Simulation summary

We ran r²SCAN on YScIrO6 (space group P-31c) and found that its energy separation to the next valence band of the same spin is 0.00 eV.

When Ba3Zn5In2O11 (space group No. 216) is calculated with r²SCAN (remark: without LO-TO splitting), the highest optical phonon frequency at Γ is 614 cm^-1.

We ran GW (G0W0@r²SCAN) on Ga3O3(PO4) (space group No. 160) and found that its computed bandgap energy is 6.51 eV.

We ran r²SCAN on NaRa2NpO6 (space group Fm-3m) and found that its Np 6d electron count per atom (filled states) is 1.9, its Np 6d-band center vs. VBM (occupied states) is -3.08 eV, its Np 5f electron count per atom (filled states) is 3.5, its Np 5f-band center vs. VBM (occupied states) is -1.96 eV, its O 2p electron count per atom (filled states) is 4.8 and its O 2p-band center vs. VBM (occupied states) is -1.81 eV.

When KAsSeO6 (space group No. 149) is calculated with r²SCAN, the enthalpy of formation is -1.18 eV/atom.

When K2PbCdO4 (space group No. 10) is calculated with r²SCAN + SOC, the SOC-induced valence-band spin splitting is 0.00 meV, the spin-splitting coefficient αVB is 0.00 eV Å, the conduction-band spin splitting is 0.00 meV and the CB spin-splitting coefficient α is 0.00 eV Å.

When Mg4CdTe5 (space group No. 156) is calculated with HSE06, the ε∞ is 5.30, the index of refraction is 2.30, the refractive index anisotropy (Δn) is 0.022, the normal-incidence reflectivity from ε∞ is 0.155 and the electronic part of the polarisability (αel) is 47.3 Å³ per formula unit.

When Ga5P2AsSb2 (space group I-4m2) is calculated with SCAN0, the computed bandgap energy is 1.73 eV.

We ran r²SCAN on Pb3Zr2TiO9 (space group No. 8) and found that its largest longitudinal piezoelectric stress constant is 4.97 C/m², its maximum longitudinal piezoelectric strain coefficient is 92.2 pC/N, its max. shear d coefficient is 221 pC/N, its unsigned hydrostatic piezo coefficient dh is 16.1 pC/N, its longitudinal g_max is 98.9 mV m/N and its maximum k_t² is 28.8 %.

We ran r²SCAN on LaInPO (space group No. 166) and found that its electron polaron coupling constant α is 1.80, its e⁻ polaron binding energy is 88 meV, its Frohlich coupling strength for holes is 1.82, its binding energy of the hole polaron is 86 meV and its average longitudinal optical (LO) phonon energy is 47 meV.

When FeCl3 (space group P312) (at 300 K) is calculated with r²SCAN+U+rVV10, the median phonon mean free path for heat conduction is 25 nm, the median speed of heat-carrying phonons is 2.3 km/s and the κ-weighted median phonon relaxation time is 8.9 ps.

We ran r²SCAN+rVV10 on AgMg2AlSe4 (space group I-42m) and found that its incompressibility is 56 GPa.

When Sc5SiSe2S2 (space group No. 12) is calculated with PET-MAD-S 1.6 (machine-learned potential), the cell volume per atom is 19.4 Å^3/atom.

When GaAlN2 (space group R3m) (+2% biaxial strain in the (10-10) plane) is calculated with PBEsol, the strain energy Es is 10.52 meV/atom and the average in-plane stress (tensile positive) is 7.532 GPa.

When Ca8Al3 (space group No. 2) is calculated with r²SCAN, the d ln μ/d ln V of the magnetic moment μ is -0.10 and the K is 27.8 GPa.

We ran r²SCAN+D3(BJ) on GeSnS3Te (space group P3m1) (-1.5% biaxial strain in the (0001) plane) and found that its computed bandgap energy is 0.00 eV.

When TaMoO (space group P63/mmc) is calculated with r²SCAN, the net magnetic moment μ is 0.00 μB/atom.

We ran r²SCAN with HSE06 band edges on La substituting for Ge in zinc-blende Ge0.5Si0.5 and found that its trap level Et − Ev (0/-) is 0.58 eV and its trap depth Ec − Et (0/-) is 0.51 eV.

When H in an interstitial position next to an As vacancy in cubic boron monoarsenide is calculated with HSE06 (remark: v_As–H_i(0) can rearrange into a lower defect; v_As–H_i can rearrange into a lower defect), the trap level Et − Ev (+/0) is 0.39 eV and the trap depth Ec − Et (+/0) is 1.44 eV.

When a HfH2(101) contact on BaSe3(100) is calculated with r²SCAN+rVV10 with HSE06 band edges (remark: this method failed a lab check: a barrier's change between two metals on one substrate), the Ec − EF at the interface is 1.54 eV and the EF − Ev at the interface is 0.31 eV.

We ran r²SCAN on Pt2Cu5Au2 (space group No. 12) and found that its bare Drude plasma energy is 5.91 eV, its smallest principal Drude plasma energy ħω_p is 5.46 eV, its plasmonic figure of merit −ε′/ε″ at 633 nm is 0.48, its percentage of solar radiation absorbed by an opaque slab is 33 %, its VLT (10 nm film) is 26 % and its width of the photon-energy range with hyperbolic dispersion is 0.00 eV.

When C8H12Cl4N4S2Zn (space group No. 2) is calculated with r²SCAN+rVV10, the Zn 3d electron count per atom (filled states) is 10, the Zn 3d-band center vs. VBM (occupied states) is -5.60 eV, the C 2p electron count per atom (filled states) is 2.6, the C 2p-band center vs. VBM (occupied states) is -5.68 eV, the N 2p electron count per atom (filled states) is 3.8 and the N 2p-band center vs. VBM (occupied states) is -6.73 eV.

When skutterudite UPt4Ge12 is calculated with r²SCAN, the N(EF) is 0.51 per eV per atom.

We ran r²SCAN on Pd6ScO8 (space group Fm-3m) and found that its net magnetic moment μ is 0.00 μB/atom.

When TlGeClF6 (space group No. 1) is calculated with r²SCAN, the enthalpy of formation is -2.13 eV/atom.

When YInTe2 (space group No. 156) is calculated with r²SCAN+rVV10, the Y–Te nearest-neighbor distance is 3.01 angstrom and the In–Te nearest-neighbor distance is 3.23 angstrom.

We ran r²SCAN with HSE06 band edges on Sb substituting for Ge in BeCdGe2P4 (space group No. 82) (site 2b at 0 0 0.5) and found that its photoluminescence linewidth at 300 K for recombination of a valence-band hole with the defect in charge state 0 is 0.29 eV.

We ran r²SCAN on CsRbGeF6 (space group P312) and found that its me* in the ab plane is 0.60 mₑ and its electron effective mass along the c axis is 0.58 mₑ.

We ran r²SCAN on rock-salt europium monotelluride (space group No. 225) and found that its enthalpy of formation is -1.97 eV/atom. Measurements on it find a formation enthalpy of -389.9 kJ/mol, or -2.021 eV/atom.

When AgF (space group Pm-3m) is calculated with r²SCAN, the ε′(633 nm) is 4.9 and the Im(ε) at 633 nm is 1.3.

We ran optB86b-vdW on CaCoAgGe2 (space group No. 22) and found that its net magnetic moment μ is 0.19 μB/atom.

When CuAg5 (space group C2/m) is calculated with r²SCAN, the ρ × λ (worst axis) is 9.21 ×10⁻¹⁶ Ω m².